First-principles data

harmonic phonons in HSE06 (as a correction to r2SCAN's) run on MgIn2O4 (Imma) finished: mean phonon frequency by HSE06 = 345 cm⁻¹, zero-point energy by HSE06 = 64.2 meV per atom, lowest phonon among the waves that double the cell (negative if imaginary) by HSE06 = 73 cm⁻¹, top of the phonon spectrum by HSE06 = 679 cm⁻¹, root-mean-square displacement of O along one axis at 0 K by HSE06 = 0.0533 Å, mean force constant of O by HSE06 = 198 N/m